[r²SCAN+U] monoclinic PuNpO6Br2 [#12]: magnetisation = 0.009 T, spin polarisation at Fermi level = 62 %